First-principles data

Formula & Symmetry & System & Method & Remark & Result \\
\hline
LaNi2GaSb & P4/nmm & - & r2SCAN meta-GGA & - & 5p-projected local density of states at the Fermi level per eV per antimony atom 0.28 \\
cubic zinc peroxide & - & oxygen-site chlorine (Cl(O)), chemical potential limit: equilibrium with host decomposition phases & r2SCAN with HSE06 band edges & - & formation energy ΔEf with the Fermi level at the center of the bandgap 2.22 eV \\
Ba0.5Sr0.5Cu2O2 & I41/amd & random alloy & HSE06 hybrid DFT & - & computed band gap 2.84 eV \\
ordered In0.5Ga0.5As0.75Sb0.25 & R3m & - & PET-OMAD-S (machine-learned potential) & - & single-crystal elastic constant C44 23.78 GPa; Poisson's ratio (Voigt–Reuss–Hill average) 0.283; estimated Vickers hardness (empirical correlation) 4.087 GPa; longitudinal wave speed cL in a polycrystal 4.027 km s⁻¹; transverse elastic wave velocity in the polycrystal 2.217 km s⁻¹; Debye temperature from elastic wave velocities 245.3 K \\
LaMgPd4Ga2 & R-3m & - & r2SCAN meta-GGA & - & cell volume per atom 17.9 Å³/atom \\
RbAu2PS4 & I222 & - & r2SCAN meta-GGA & - & lowest optical phonon frequency at Γ (imaginary shown as negative) 21.65 1/cm \\
Mn4GeS8 & R-3m & - & r2SCAN meta-GGA & - & spontaneous magnetization 0.66 T; spin polarization at the Fermi level 97 % \\
InRhSbO6 & P-31c & - & r2SCAN meta-GGA & - & DOS at the Fermi level (SOC included) 0.33 per eV per atom \\
TiVGe & I4/mmm & - & r2SCAN meta-GGA & - & average net Bader charge per Ti atom 1.27 e; average net Bader charge per V atom 0.45 e; average net Bader charge per Ge atom -1.72 e \\
MgScAl6 & P4/mmm & +1% equibiaxial strain in (001), other strain components zero & r2SCAN meta-GGA & - & DOS near EF (about ±0.2 eV) 0.382 states/eV per atom; strain energy per atom 2.316 meV per atom; average in-plane normal stress (+ tensile, − compressive) 2.008 GPa \\
NaNbSe2 & P63/mmc & - & PET-OMAD-S (machine-learned potential) & - & modulus of rigidity (Hill average) 38.80 GPa; modulus of elasticity (Hill average) 96.94 GPa; single-crystal elastic constant C11 126.7 GPa; single-crystal elastic constant C12 47.08 GPa; single-crystal elastic constant C13 32.84 GPa; single-crystal elastic constant C33 106.0 GPa \\
CsCdPuTe3 & Cmcm & - & HSE06 hybrid DFT & - & computed band gap 1.75 eV \\
brannerite-type MgV2O6 & C2/m & holes & r2SCAN with spin–orbit coupling & - & max. power factor/τ (T = 300 K) 25 ×10¹⁰ W/(m K² s); max. power factor/τ (T = 600 K) 44 ×10¹⁰ W/(m K² s); max. power factor/τ (T = 900 K) 50 ×10¹⁰ W/(m K² s) \\
Hf2CoNi & Fm-3m & - & r2SCAN meta-GGA & - & 5d-projected local density of states at the Fermi level per eV per hafnium atom 0.70; 3d-projected local density of states at the Fermi level per eV per cobalt atom 0.30; 3d-projected local density of states at the Fermi level per eV per nickel atom 0.63 \\
amorphous Sb30Ge6Se57Te7 & - & - & r2SCAN meta-GGA & a learned potential made the glass & static dielectric constant 20.099 \\
Y4TiO4Se4 & C2/m & selenium vacancy (V(Se)), Wyckoff 4i, at 0.12 0 0.63 in direct coordinates & DD-RSH-CAM & further charges may be stable; By its imaginary polar vibration the perfect crystal would distort at 0 K, and these numbers are for the undistorted form & double donor level (+2/+1) above Ev 1.23 eV \\
Mg2Pd9Sn & P4/mmm & - & r2SCAN meta-GGA & - & Re(ε) at 633 nm -8.0; absorptive part ε2 of the complex permittivity for 633 nm light 23 \\
Cu2MgAlSe4 & I-42m & - & r2SCAN meta-GGA & - & DOS at EF 0.66 per eV per atom \\
Rb4P2S6·6H2O & P21/c & (010) surface, ending in RbO over SH2, from the bulk band edges & HSE06 hybrid DFT & - & surface electron affinity (EA) 0.99 eV \\
PtGeSe & Pca21 & Ge vacancy, in the growth that favours it most & r2SCAN with HSE06 band edges & - & formation energy ΔEf with the Fermi level at the center of the bandgap 1.34 eV \\
Cs2PbNb6Cl18 & R-3 & - & r2SCAN+rVV10 & - & Nb-site Vzz -8.42 ×10²¹ V/m²; EFG asymmetry parameter η at the Nb site 0.01; unsigned quadrupole coupling constant (QCC) of Nb 65.2 MHz; highest nuclear quadrupole resonance frequency of niobium 10.9 MHz \\
Pd12Au3Sb & P4/mmm & - & r2SCAN meta-GGA & - & ρλ product along the least favorable axis 12.2 ×10⁻¹⁶ Ω m²; current spin polarization 1 % \\
Ni3Pd2Cu3 & P4mm & - & r2SCAN meta-GGA & - & density 9.95 g/cm3; energy above the lowest-energy combination of other phases 71 meV per atom; cohesive energy per atom 4.23 eV/atom; DOS at EF 0.61 per eV per atom \\
cubic diamond (carbon) & - & lattice vacancy adjacent to a hydrogen interstitial (V(C)–H(i)) & HSE06 hybrid DFT & shallow levels aren't counted & highest stable q 1 e \\
HfTiZnGa & I-4m2 & - & r2SCAN meta-GGA & - & plasma energy 2.95 eV; Fermi velocity vF (rms) 3.04 ×10⁵ m/s; figure of merit ρ0λ 18.8 ×10⁻¹⁶ Ω m²; lowest plasma frequency ωp 2.14 eV; maximum plasma frequency 3.28 eV; resistivity–mean free path product along the best axis 15.5 ×10⁻¹⁶ Ω m² \\
LaTeCl & Pnma & - & r2SCAN+rVV10 & - & energy offset between the first and second valence bands 0.16 eV \\
GeS on HfNBr & - & - & r2SCAN+rVV10 with HSE06 band edges & - & band offset CBM(top layer) − CBM(bottom layer) 0.944 eV \\
RbPu2Br7 & Cmmm & - & r2SCAN+rVV10 & - & effective mass of holes in the a direction 40 m₀; hole mass along the b-axis 47 m₀ \\
Au7In2Ga2 & C2/m & - & r2SCAN meta-GGA & - & Re(ε) at 633 nm -17; absorptive part ε2 of the complex permittivity for 633 nm light 20 \\
BaCa2Al9 & R-3m & Al 2p3/2 core level & HSE06 hybrid DFT & - & core-electron binding energy (CEBE) measured from the Fermi level 72.60 eV \\
Sc3RhO & I4/mcm & - & r2SCAN meta-GGA & - & 3d orbital population per Sc atom (occupied states) 1.8; centroid of the occupied Sc 3d PDOS (EF = 0) -2.05 eV; 4d orbital population per Rh atom (occupied states) 8.4; centroid of the occupied Rh 4d PDOS (EF = 0) -2.44 eV; 2p orbital population per O atom (occupied states) 5.0; centroid of the occupied O 2p PDOS (EF = 0) -6.81 eV \\
FrScS2 & P63/mmc & - & SG4 & - & lowest optical phonon frequency at Γ (imaginary shown as negative) 38.01 1/cm; average ε∞ 6.424; directionally averaged long-wavelength refractive index 2.535; birefringence n∥ − n⊥ relative to the optic axis -0.158 \\